AuBr5Tl2 (space group C2/m) by r2SCAN+rVV10 => energy above hull (E_hull) 20 meV atom⁻¹, cohesive energy per atom 2.57 eV atom⁻¹, density 6.71 g cm⁻³, SOC-corrected formation energy -0.540 eV atom⁻¹
LiAg3Br4 (space group I-42m) by r2SCAN+rVV10 => energy above hull (E_hull) 62 meV atom⁻¹, cohesive energy per atom 2.83 eV atom⁻¹, density 4.79 g cm⁻³